Computed values

CdCsSe$_3$Tb [No. 63]; DFT (PBEsol); cell volume V: 736.8 Å³; number of atoms in the cell: 24